First-principles data

| formula | symmetry | functional | remark | formation energy from the elements [eV per atom] |
|---|---|---|---|---|
| monoclinic Mg₂Cu₂In | C2/m | DFT (r2SCAN) | - | -0.10 |
| rhombohedral Sn₃ZnSe₄ | R3̄m | hybrid DFT (HSE06) | - | -0.40 |
| SiTe2F5 | C2/m | DFT (r2SCAN) | doubtful: it includes the strain energy of another functional's geometry | -2.38 |
| L12 LaPd₃ | - | RPBE | - | -0.79 |
| tetragonal MgLaCu₂Al | I4̄m2 | hybrid DFT (HSE06) | doubtful: it includes the strain energy of another functional's geometry | -0.26 |
| tetragonal HfCuGe₂ | P4/nmm | MS-B86bl | doubtful: it includes the strain energy of another functional's geometry | -0.47 |
| cubic Ra₂NiCl₆ | Fm3̄m | r2SCAN+U+rVV10 | - | -2.29 |
| triclinic C₁₀H₁₂N₂O₃S | P1̄ | r2SCAN+rVV10 | - | -0.16 |
| orthorhombic ordered CdSe₀.₅Te₀.₅ | Pmmn | DFT (LDA) | - | -0.36 |
| monoclinic BaSr₂CaTe₄ | P2/m | rev-vdW-DF2 | - | -1.77 |
| tetragonal ScHfTi₂As₂ | I4mm | DFT (r2SCAN) | - | -1.05 |
| tetragonal Ag₄ZnIn | P4/mmm | DFT (r2SCAN) | - | -0.01 |
| monoclinic K₂CdO₂ | P2₁/c | DFT (r2SCAN) | - | -1.26 |
| Ag2PuCl6 | P21/c | r2SCAN+rVV10 | - | -1.49 |
| cubic Cs₂BaMnBr₆ | Fm3̄m | r2SCAN+U+rVV10 | - | -1.94 |
| SnGe2Si5 | Pmm2 | r2SCAN+rVV10 | - | 0.08 |
| tetragonal Ba₂MoO₅ | I4mm | DFT (r2SCAN) | - | -2.73 |
| tetragonal AgCd₂InS₄ | I4̄2m | hybrid DFT (HSE06) | - | -0.67 |
| trigonal SrCa₃Al₃Si₅ | P3m1 | DFT (r2SCAN) | - | -0.42 |
| orthorhombic Y₃Co₂Ga₉ | Immm | DFT (r2SCAN) | - | -0.54 |
| orthorhombic TiGe₃O₈ | Cmmm | hybrid DFT (HSE06) | - | -2.04 |
| tetragonal ErNiBC | P4/nmm | DFT (r2SCAN) | - | -0.65 |
| triclinic BeCd₂ZnAs₈ | P1̄ | r2SCAN+rVV10 | - | -0.14 |
| C17H15ClO3S | P-1 | r2SCAN+rVV10 | - | -0.17 |